Task: estimate the DFT-r2SCAN result for Ti3CN2 [Immm].
Answer: unit-cell volume (12 atoms) 116.2 Å³ and volume per atom 9.680 Å³

Q: What does DFT-r2SCAN give for BaSrAu2Si2 [#187]?
A: The unit cell volume (6 atoms) is 154.9 Å³ and the volume per atom is 25.81 Å³.